DFT results

[r²SCAN+D3(BJ)] PdPt3S8 [P-3m1]: cell volume = 220.7 Å³, number of atoms in the cell = 12, volume per atom = 18.40 Å³
[GGA-PBE] Zr2TaC3 [P-3m1]: conventional cell volume = 74.26 Å³, number of atoms in the cell = 6
[PET-MAD-S 1.6 (machine-learned potential)] ZrRhAs [F-43m]: unit cell volume (12 atoms) = 226.0 Å³
[r²SCAN+U] CaFeSnSb2(PO4)6 [R3]: volume of the unit cell (hexagonal axes) = 1359 Å³, number of formula units Z = 3
[GGA-PBE] θ-Al2Cu [I4/mcm]: unit cell volume = 179.1 Å³, number of atoms in the cell = 12, volume per atom = 14.93 Å³
[PET-OMAD-S (machine-learned potential)] Na4IrO4 [I4/m]: volume of the conventional unit cell (18 atoms) = 236.7 Å³
[r²SCAN] Cs2TiO3 [Cmcm]: unit cell volume (Z = 4) = 561.8 Å³
[GGA-PBEsol] AlPb2TaO6 [Fm-3m]: unit cell volume = 480.1 Å³, number of formula units Z = 4, volume per atom = 12.00 Å³
[r²SCAN+rVV10] Al(OH)2Cl·2H2O [C2/c]: unit cell volume (Z = 4) = 484.8 Å³
[GGA-PBEsol] Na2AgCu3Cl6 [P31m]: volume of the unit cell (Z = 1) = 266.9 Å³, volume per atom = 22.24 Å³
[r²SCAN] Ba2PtAgN [P4/mmm]: unit cell volume (5 atoms) = 129.2 Å³, volume per atom = 25.83 Å³
[MACE-MPA-0 (machine-learned potential)] Sc6TeSe4 [C2/m]: volume of the conventional unit cell (22 atoms) = 486.9 Å³, volume per atom = 22.13 Å³
[HSE06+D3] Sn3S5Se [P31m]: unit cell volume = 215.8 Å³, number of atoms in the cell = 9
[HSE] clinopyroxene MgGeO3 [C2/c]: unit-cell volume = 437.2 Å³, number of formula units Z = 8, volume per atom = 10.93 Å³
[r²SCAN] W2B [I4/mcm]: unit-cell volume (Z = 4) = 147.6 Å³
[MACE-MPA-0 (machine-learned potential)] SrIn5 [P6/mmm]: volume of the conventional unit cell = 171.5 Å³, number of atoms in the cell = 6, volume per atom = 28.58 Å³
[r²SCAN] Au3In [Pm-3m]: volume of the conventional unit cell (4 atoms) = 73.60 Å³, volume per atom = 18.40 Å³
[GFN1-xTB (tight binding)] Nb6Mo [C2/m]: unit cell volume = 259.5 Å³, number of formula units Z = 2, volume per atom = 18.53 Å³
[HSE] SrNiSO6 [P312]: volume of the conventional unit cell = 101.7 Å³, number of formula units Z = 1, volume per atom = 11.30 Å³
[HSE] V4WC4O [R-3m]: unit cell volume (hexagonal axes, 30 atoms) = 274.1 Å³
[GGA-PBEsol] NiAs-type AlP [P63/mmc]: volume of the conventional unit cell = 63.52 Å³, number of formula units Z = 2
[r²SCAN] LiY2Pt2Pb2 [P-4m2]: volume of the conventional unit cell = 154.6 Å³, number of atoms in the cell = 7, volume per atom = 22.09 Å³
[GGA-PBEsol] ScIrH3 [Cmcm]: cell volume V (Z = 4) = 172.4 Å³
[HSE] Li2ZnO2 [Cm]: unit cell volume = 297.3 Å³, number of atoms in the cell = 30, volume per atom = 9.910 Å³
[HSE] RbGeH3 [P21/m]: cell volume (Z = 2) = 194.7 Å³, volume per atom = 19.47 Å³
[r²SCAN+U+rVV10] K2NiCl4 [I4/mmm]: conventional cell volume = 350.0 Å³, number of formula units Z = 2, volume per atom = 25.00 Å³
[HSE] Ga2InNAs2 [Cm]: unit cell volume (Z = 2) = 238.6 Å³
[HSE] ordered Hf0.5Zr0.5GeO4 [Imm2]: conventional cell volume (24 atoms) = 263.3 Å³
[r²SCAN] PbSb [P63/mmc]: cell volume = 128.0 Å³, number of formula units Z = 2
[GGA-PBEsol] SrNiCuSi [P-6m2]: unit cell volume = 147.9 Å³, number of atoms in the cell = 8, volume per atom = 18.49 Å³
[r²SCAN+U] K3NaNi2Cl9 [P-3m1]: unit cell volume = 361.6 Å³, number of atoms in the cell = 15
[MACE-MPA-0 (machine-learned potential)] Zn3P2O8 [P-1]: cell volume (Z = 1) = 153.2 Å³